Calculated properties

diindium monoxide (In₂O) [Pn3̄m] was studied in r²SCAN, where its unit-cell volume equals 126.5 Å³ and its number of atoms in the cell equals 6.
Within r²SCAN, LaScAgIn [F4̄3m] is found to have a unit-cell volume of 412.3 Å³, a number of formula units Z of 4 and a volume per atom of 25.77 Å³.
CaYScO₄ [I4mm] was studied in MACE-MPA-0 (machine-learned potential), where its cell volume V (Z = 2) equals 191.1 Å³.
Within r²SCAN, Mo₃WO₁₂ [P1] is found to have a unit cell volume of 211.4 Å³ and a number of formula units Z of 1.
Within vdW-DF3-opt2, potassium hexafluoroiodate(V) (KIF₆) [R3̄m] is found to have a conventional cell volume (hexagonal axes) of 388.6 Å³ and a number of atoms in the cell of 24.
Within r²SCAN+rVV10, Cs₆InSb₃ [P2₁/m] is found to have a conventional cell volume (20 atoms) of 901.6 Å³.
Cs2CaCl4 [I4/mmm] was studied in r²SCAN+D3(BJ), where its cell volume V equals 491.2 Å³ and its number of atoms in the cell equals 14.
Within SevenNet-0 (machine-learned potential), Mg₃Cu₅O₈ [Pm] is found to have a unit cell volume of 190.0 Å³ and a number of atoms in the cell of 16.
Within GGA-PBEsol, BaSr₃SbBr₅ [Imm2] is found to have a cell volume V (Z = 2) of 723.6 Å³.
Within r²SCAN, lithium yttrium iodide (Li₃YI₆) [C2] is found to have a unit-cell volume of 687.8 Å³ and a number of formula units Z of 2.
rhombohedral tetraaluminium tricarbide [R3̄m] was studied in PET-OMat-S (machine-learned potential), where its unit cell volume (hexagonal axes) equals 244.8 Å³ and its number of atoms in the cell equals 21.
CaNi₂As₂ [I4/mmm] was studied in PET-OMat-S (machine-learned potential), where its cell volume equals 166.7 Å³ and its number of atoms in the cell equals 10.
SrNiAgZn [R3m] was studied in r²SCAN, where its unit-cell volume (hexagonal axes, Z = 3) equals 259.3 Å³ and its volume per atom equals 21.61 Å³.
Within r²SCAN, orthorhombic GeS [Pnma] is found to have a unit cell volume of 176.9 Å³ and a number of formula units Z of 4.
Sn2P2S6 [Pc] was studied in OFR2, where its unit cell volume equals 464.2 Å³ and its number of formula units Z equals 2.
Within GGA-PBEsol, CoGaGe₂ [Cmcm] is found to have a unit-cell volume (Z = 4) of 235.2 Å³.
MgTl₂SiSe₄ [I4̄2m] was studied in AM05, where its unit cell volume equals 430.4 Å³, its number of atoms in the cell equals 16 and its volume per atom equals 26.90 Å³.
Ag3TaS4 [Pmn21] was studied in r²SCAN+rVV10, where its volume of the conventional unit cell (Z = 2) equals 367.0 Å³.
Within HSE, beta-molybdenum digermanide [I4/mmm] is found to have a conventional cell volume (6 atoms) of 89.02 Å³.
PtAg [Pmmn] was studied in LDA, where its conventional cell volume equals 61.66 Å³ and its number of atoms in the cell equals 4.
Within GGA-PBEsol, CsSbSe2 [R3m] is found to have a unit cell volume (hexagonal axes, Z = 3) of 378.8 Å³.
Within HSE06+D3, Cu₃SnO₅ [P1] is found to have a unit cell volume of 189.7 Å³ and a number of atoms in the cell of 18.
Zn2SnGeO6 [Ima2] was studied in GGA-PBE, where its unit cell volume equals 635.0 Å³ and its number of formula units Z equals 4.
Within r²SCAN, NiAuCd2 [R3m] is found to have a volume of the conventional unit cell (hexagonal axes, Z = 3) of 207.6 Å³.
Ti₃RuCoCu [P4mm] was studied in GGA-PBEsol, where its unit-cell volume equals 81.45 Å³, its number of atoms in the cell equals 6 and its volume per atom equals 13.57 Å³.
Within r²SCAN, Co₅Ni [Cmmm] is found to have a volume of the unit cell (12 atoms) of 129.1 Å³.
CoNi4Si10 [R-3m] was studied in GGA-PBEsol, where its cell volume V (hexagonal axes, Z = 3) equals 578.5 Å³.
La₄Ti₃O₁₂ [R3̄] was studied in r²SCAN+U, where its unit cell volume (hexagonal axes) equals 703.9 Å³ and its number of formula units Z equals 3.
Within r²SCAN, V₃Fe₃Si₂ [R32] is found to have a unit cell volume (hexagonal axes, Z = 3) of 284.9 Å³ and a volume per atom of 11.87 Å³.
Within GGA-PBEsol, PbGaGeH [P3m1] is found to have a unit cell volume of 73.41 Å³ and a number of atoms in the cell of 4.
NbAl₅ [P6₃22] was studied in PET-MAD-S 1.6 (machine-learned potential), where its unit cell volume equals 191.6 Å³ and its number of atoms in the cell equals 12.
Sr₂Cu₂Cr₂TeS₅ [Pm] was studied in HSE, where its volume of the unit cell equals 249.0 Å³ and its number of atoms in the cell equals 12.